First-principles data

[PBEsol+D3(BJ)] Na₂SiS₃ in Cmc2₁, orthorhombic, on the lattice of Ag2SiS3: theoretical Eg = 3.0 eV
[r²SCAN] SrZn2Al2 in P4/mmm: bulk elastic modulus = 62 GPa
[PBEsol on HSE06 bands+SOC] MgZn₂O₃ in P-3m1, trigonal: one-third of the trace of the electron mobility tensor at 300 K = 265.0 cm²/Vs, ab-plane electron mobility μe at T = 300 K = 258.3 cm²/Vs, μe along c at 300 K = 278.3 cm²/Vs
[r²SCAN] YCrS3 in Pnma, (121) surface, ending in 3 S over S: local moment on the chromium atoms nearest the surface = 2.67 Bohr magnetons